Calculations on Zr$_3$SnO$_8$ in Pc with HSE yield a net magnetic moment of 0.00 μB per formula unit. With r²SCAN, we obtain for K$_2$Na$_3$B$_3$ in P$\bar{1}$ a net magnetic moment of 0.00 μB per formula unit.